First-principles data

Li₃CdGa in P2₁/m, No. 11 was studied in r²SCAN, where its unscreened plasma energy of free electrons equals 5.29 eV, its least unscreened plasma energy over polarisations equals 4.18 eV, its lowest plasmon equals 10.89 eV, its plasmonic quality −ε1/ε2 at 633 nm equals 0.25, its sunlight absorbed by an opaque piece equals 39 % and its daylight through a 10 nm film equals 32 %.